| Crystal | Space group | Functional | Result |
|---|---|---|---|
| La3Ni2PdSn3 | P-62m | r2SCAN | plasma energy ħω_p 2.09 eV; Fermi-surface rms average of vF 3.65 ×10⁵ m/s; electrical resistivity times electron MFP 42.6 ×10⁻¹⁶ Ω m²; minimum plasma frequency 1.66 eV; highest plasma frequency ωp in any direction 2.75 eV; figure of merit ρλ along the optimal transport axis 22.5 ×10⁻¹⁶ Ω m² |
| Pd2GaAl8 | C2/m, #12 | r2SCAN | plasma energy ħω_p 4.67 eV; Fermi-surface rms average of vF 7.82 ×10⁵ m/s; electrical resistivity times electron MFP 19.0 ×10⁻¹⁶ Ω m²; minimum plasma frequency 4.13 eV; highest plasma frequency ωp in any direction 5.37 eV; figure of merit ρλ along the optimal transport axis 15.2 ×10⁻¹⁶ Ω m² |
| BaNi5As2 | Immm | r2SCAN | plasma energy ħω_p 2.91 eV; Fermi-surface rms average of vF 2.64 ×10⁵ m/s; electrical resistivity times electron MFP 17.6 ×10⁻¹⁶ Ω m²; minimum plasma frequency 2.25 eV; highest plasma frequency ωp in any direction 3.32 eV; figure of merit ρλ along the optimal transport axis 13.6 ×10⁻¹⁶ Ω m² |
| Ba2NiPt6P | R-3m, #166 | r2SCAN | plasma energy ħω_p 2.52 eV; Fermi-surface rms average of vF 3.43 ×10⁵ m/s; electrical resistivity times electron MFP 28.7 ×10⁻¹⁶ Ω m²; minimum plasma frequency 1.65 eV; highest plasma frequency ωp in any direction 2.86 eV; figure of merit ρλ along the optimal transport axis 23.0 ×10⁻¹⁶ Ω m² |
| HfNiSi | Pnma | r2SCAN | plasma energy ħω_p 1.11 eV; Fermi-surface rms average of vF 2.58 ×10⁵ m/s; electrical resistivity times electron MFP 116 ×10⁻¹⁶ Ω m²; minimum plasma frequency 1.02 eV; highest plasma frequency ωp in any direction 1.22 eV; figure of merit ρλ along the optimal transport axis 96.1 ×10⁻¹⁶ Ω m² |
| CoRuZnGe | F-43m, #216 | r2SCAN | plasma energy ħω_p 4.94 eV; Fermi-surface rms average of vF 6.60 ×10⁵ m/s; electrical resistivity times electron MFP 13.6 ×10⁻¹⁶ Ω m² |
| LaCoGe | Pnma, #62 | r2SCAN | plasma energy ħω_p 1.76 eV; Fermi-surface rms average of vF 2.27 ×10⁵ m/s; electrical resistivity times electron MFP 40.3 ×10⁻¹⁶ Ω m²; minimum plasma frequency 1.58 eV; highest plasma frequency ωp in any direction 1.92 eV; figure of merit ρλ along the optimal transport axis 33.2 ×10⁻¹⁶ Ω m² |
| Y4Rh9Si5 | R-3m, #166 | r2SCAN | plasma energy ħω_p 3.32 eV; Fermi-surface rms average of vF 4.08 ×10⁵ m/s; electrical resistivity times electron MFP 20.5 ×10⁻¹⁶ Ω m²; minimum plasma frequency 2.27 eV; highest plasma frequency ωp in any direction 4.77 eV; figure of merit ρλ along the optimal transport axis 11.8 ×10⁻¹⁶ Ω m² |
| CaNiAl4 | Cmcm, #63 | r2SCAN | plasma energy ħω_p 5.23 eV; Fermi-surface rms average of vF 7.85 ×10⁵ m/s; electrical resistivity times electron MFP 14.8 ×10⁻¹⁶ Ω m²; minimum plasma frequency 3.84 eV; highest plasma frequency ωp in any direction 6.22 eV; figure of merit ρλ along the optimal transport axis 10.6 ×10⁻¹⁶ Ω m² |
| MnIr2 | Cm, #8 | r2SCAN | plasma energy ħω_p 3.51 eV; Fermi-surface rms average of vF 3.24 ×10⁵ m/s; electrical resistivity times electron MFP 14.6 ×10⁻¹⁶ Ω m²; minimum plasma frequency 2.06 eV; highest plasma frequency ωp in any direction 4.57 eV; figure of merit ρλ along the optimal transport axis 9.81 ×10⁻¹⁶ Ω m² |
| Pt7Cu2 | P-31m, #162 | r2SCAN | plasma energy ħω_p 5.99 eV; Fermi-surface rms average of vF 4.82 ×10⁵ m/s; electrical resistivity times electron MFP 7.49 ×10⁻¹⁶ Ω m²; minimum plasma frequency 5.48 eV; highest plasma frequency ωp in any direction 6.23 eV; figure of merit ρλ along the optimal transport axis 7.22 ×10⁻¹⁶ Ω m² |
| Hf2TaPt9 | P4/mmm | r2SCAN | plasma energy ħω_p 2.52 eV; Fermi-surface rms average of vF 2.60 ×10⁵ m/s; electrical resistivity times electron MFP 22.8 ×10⁻¹⁶ Ω m²; minimum plasma frequency 1.99 eV; highest plasma frequency ωp in any direction 2.75 eV; figure of merit ρλ along the optimal transport axis 18.6 ×10⁻¹⁶ Ω m² |